Formula, Symmetry, Method, Longest distance from As to its first shell of neighbours [Å]
Al4 As4 Ga1 Sb1, Imm2, DFT-HSE06, 2.478